Task: estimate the r2SCAN result for AcP₃N₆ (space group Ibam).
Answer: hull distance 192 meV atom⁻¹, cohesive energy 4.96 eV/atom, density ρ 4.64 g/cc and ΔEf with SOC -0.716 eV/atom

Task: estimate the r2SCAN result for Ag₂CdSiSeS₃ (space group Cm) (300 K).
Answer: single-grain lattice thermal conductivity κl (a axis, 100 nm grain) 0.50 W m-1 K-1, lattice thermal conductivity along the b axis within a single 100 nm grain 0.46 W m-1 K-1 and phonon thermal conductivity in the c direction inside one 100 nm grain 0.43 W m-1 K-1

Task: estimate the SevenNet-0 (machine-learned potential) result for Sb on the Si site (Sb_Si) (site 3 of 5) in Ge₃Si₅ (space group P2/m) (1/20 substitution).
Answer: substitutional energy 0.44 eV

Q: What does PBEsol give for TaRh (space group P4/mmm) (constrained to the TaPt lattice)?
A: The min. optical phonon freq. at Γ (imag. as negative) is 122.8 1/cm.

Q: What does r2SCAN give for Ag5ZnIn (space group P4/mmm)?
A: The reflectivity at 450 nm is 65 %, the reflectivity at 550 nm is 87 %, the reflectivity at 633 nm is 88 % and the reflectivity at 650 nm is 89 %.

Q: What does r2SCAN+U give for MnHfO3 (space group R-3)?
A: The hull distance is 31 meV atom⁻¹, the density ρ is 7.66 g/cc and the ΔEf with SOC is -3.095 eV/atom.

Q: What does B3LYP give for hexagonal trisodium antimonide (space group P6₃/mmc)?
A: The calculated direct band gap is 1.39 eV.
Experimentally, Na3Sb (P63/mmc) has a band gap of 1.1 eV (α).

Q: What does r2SCAN+rVV10 give for InZr₄Se₈ (space group R3̄m)?
A: The CIELAB lightness is 70, the a* (CIELAB colour) is -12, the b* value is 11 and the CIELAB chroma C* is 16.

Q: What does r2SCAN give for 6H-SiC(0001̄) covered by ScRh?
A: The interfacial energy is 1.69 J/m².

Q: What does r2SCAN+rVV10 give for C6H6CoN8O4 (space group C2/c)?
A: The zz component of the Co electric-field-gradient tensor in its principal axis system is -16.2 ×10²¹ V/m², the ηQ(Co) is 0.35, the Co quadrupolar coupling constant CQ (absolute value) is 165 MHz and the highest NQR transition frequency for Co is 34.8 MHz.

Q: What does r2SCAN give for Ca₂Ir₄GaSi₃ (space group P4̄m2)?
A: The real part of the dielectric function at 633 nm is -1.5 and the imaginary part of the relative permittivity at 633 nm is 16.

Task: estimate the r2SCAN result for MnNi₃Ge₂ (space group P2₁/m).
Answer: density ρ 8.29 g/cc, formation energy ΔEcp relative to the most competing phases 28 meV atom⁻¹, cohesive energy 4.43 eV/atom and total density of states (TDOS) at EF 0.51 per eV per atom

Task: estimate the r2SCAN result for Li₂PbGeSeS₃ (space group Cm) (remark: doubtful).
Answer: hole effective mass (harmonic mean over directions) 0.532 m0

Q: What does r2SCAN+rVV10 give for La₆OsCl₁₀ (space group P1̄)?
A: The ⟨V_Bader⟩(La) is 23.3 Å3, the ⟨V_Bader⟩(Os) is 36.4 Å3 and the ⟨V_Bader⟩(Cl) is 31.8 Å3.

Task: estimate the r2SCAN result for NbZn (space group P4/mmm).
Answer: reflection dip wavelength λ_dip 610 nm and reflectance at the dip 48 %

Q: What does HSE06 give for Sr₂MgIrO₆ (space group I4/m)?
A: The calculated direct band gap is 1.81 eV, the density ρ is 6.64 g/cc and the formation energy ΔEcp relative to the most competing phases is -58 meV atom⁻¹.

Task: estimate the r2SCAN result for NaIn₂S₃ (space group P3̄m1).
Answer: density ρ 4.52 g/cc, formation energy ΔEcp relative to the most competing phases 60 meV atom⁻¹, cohesive energy 3.37 eV/atom and total density of states (TDOS) at EF 0.19 per eV per atom

Q: What does r2SCAN give for Li5TaO5 (space group C2/m)?
A: The magnetic moment per atom is 0.00 μ_B/atom.

Q: What does DD-RSH-CAM give for the Te vacancy (V_Te) in CaLaAgTe₃ (space group P2₁/m) (on the 2e position, fractional coordinates 0.75, 0.25, 1.0) (remark: further charges may be stable)?
A: The (2+/+) CTL above the VBM is 0.68 eV, the (2+/+) CTL below the CBM is 0.69 eV, the (+/0) CTL above the VBM is 0.78 eV and the (+/0) CTL below the CBM is 0.60 eV.

Q: What does r2SCAN give for ZrPd6In5 (space group Immm)?
A: The ⟨V_Bader⟩(Zr) is 13.2 Å3, the ⟨V_Bader⟩(Pd) is 19.0 Å3 and the ⟨V_Bader⟩(In) is 16.9 Å3.

Task: estimate the HSE06 result for Al on the Be site (Al_Be) in BeZnSn₂As₄ (space group I4̄).
Answer: (+/0) CTL above the VBM 1.15 eV and (+/0) CTL below the CBM 0.00 eV

Task: estimate the OFR2 result for ScPdCuSn (space group F4̄3m).
Answer: density of states within about 0.4 eV of the Fermi energy 0.361 states/eV per atom

Q: What does r2SCAN give for ScZrPd₂Sn₂ (space group R3m)?
A: The ρλ along the worst axis is 36.7 ×10⁻¹⁶ Ω m².

Q: What does PBEsol give for a (112̄0)-cut slab of LaAgPb (roughly 7 Å in thickness, outermost Ag sites occupied by Au)?
A: The calculated bandgap energy is 0.00 eV.